[r²SCAN] Gd3O4Cl (Cmcm): energy above hull = 8 meV/atom, cohesive energy = 6.68 eV/atom, density = 6.68 g/cm³
[r2SCAN+rVV10] MgBr2·4H2O (P21/c): energy above hull = 0.0 meV/atom, cohesive energy = 3.58 eV/atom, density = 2.47 g/cm³
[r2SCAN+rVV10] AgNbO(SeO3)2 (Cmcm): energy above hull = 0.0 meV/atom, cohesive energy = 4.64 eV/atom, density = 5.18 g/cm³
[r2SCAN+U] MnLi2F5 (No. 15): energy above hull = 0.0 meV/atom, density = 3.24 g/cm³
[r²SCAN] beta-YF3-type samarium fluoride (remark: 4f levels left out): energy above hull = 0.0 meV/atom, density = 6.74 g/cm³ [experiment: density = 6.643 g/cm³ (orthorhombic YF3 type, X-ray density, X-ray diffraction)]
[r²SCAN] CuTcO4Br (P-1): energy above hull = 31 meV/atom, cohesive energy = 4.38 eV/atom, density = 4.18 g/cm³
[r2SCAN+rVV10] CsTiSbO4 (P21/m): energy above hull = 56 meV/atom, cohesive energy = 5.21 eV/atom, density = 4.48 g/cm³, formation energy with spin-orbit coupling = -2.367 eV/atom
[r2SCAN+rVV10] C18H16O5 (No. 9): energy above hull = 213 meV/atom, cohesive energy = 5.13 eV/atom, density = 1.45 g/cm³
[r2SCAN+U] CrW3P6O24 (No. 1): energy above hull = 4 meV/atom, density = 4.21 g/cm³
[r2SCAN+U] La3Cr2CmV2O12 (Pmm2): energy above hull = 44 meV/atom, density = 7.46 g/cm³, net moment = 0.00 μB per formula unit, formation energy with spin-orbit coupling = -3.151 eV/atom
[r²SCAN] In4PdTi5 (No. 123): energy above hull = 16 meV/atom, cohesive energy = 4.02 eV/atom, density = 7.29 g/cm³
[r²SCAN] RaSnO3 (Pm-3m): energy above hull = 0.0 meV/atom, cohesive energy = 5.01 eV/atom, density = 8.93 g/cm³, formation energy with spin-orbit coupling = -2.358 eV/atom
[r²SCAN] Na2HTeSO5F3 (P21/c): energy above hull = 4 meV/atom, cohesive energy = 3.95 eV/atom, density = 3.49 g/cm³, formation energy with spin-orbit coupling = -1.900 eV/atom
[r²SCAN] Cu2OCl2 (No. 70): energy above hull = 5 meV/atom, cohesive energy = 3.40 eV/atom, density = 4.03 g/cm³ [experiment: density = 4080 kg/m³, or 4.08 g/cm³]
[r2SCAN+rVV10] NdSeCl (Pnma) (remark: 4f levels left out): energy above hull = 35 meV/atom, density = 5.01 g/cm³
[r2SCAN+rVV10] Rb2PbCdCl6 (Fm-3m): energy above hull = 56 meV/atom, cohesive energy = 3.17 eV/atom, density = 3.73 g/cm³, formation energy with spin-orbit coupling = -1.738 eV/atom
[r2SCAN+rVV10] C20H18 (No. 2): energy above hull = 206 meV/atom, cohesive energy = 5.11 eV/atom, density = 1.28 g/cm³
[r2SCAN+rVV10] Fr2ZnBr4 (P21/m): energy above hull = 8 meV/atom, density = 5.15 g/cm³, formation energy with spin-orbit coupling = -1.638 eV/atom
[r2SCAN+rVV10] InY2RbSe4 (No. 187): energy above hull = 20 meV/atom, cohesive energy = 4.64 eV/atom, density = 4.95 g/cm³
[r²SCAN] MoRaN3 (No. 12): energy above hull = 37 meV/atom, cohesive energy = 4.93 eV/atom, density = 6.92 g/cm³, formation energy with spin-orbit coupling = -0.633 eV/atom
[r2SCAN+rVV10] Cs4H2BrCl (No. 10): energy above hull = 37 meV/atom, cohesive energy = 2.54 eV/atom, density = 3.58 g/cm³
[r²SCAN] lithium permanganate (No. 63): energy above hull = 146 meV/atom, cohesive energy = 4.20 eV/atom, density = 2.93 g/cm³
[r2SCAN+rVV10] C22H16N2O12 (P-1): energy above hull = 184 meV/atom, cohesive energy = 5.31 eV/atom, density = 1.75 g/cm³
[r²SCAN] InHgLiF6 (No. 102): energy above hull = 40 meV/atom, cohesive energy = 3.55 eV/atom, density = 5.88 g/cm³, formation energy with spin-orbit coupling = -2.458 eV/atom